Computed values

r2SCAN+rVV10 gives MOF-76 (C9H3DyO6) a m_e* of 14.00 m₀.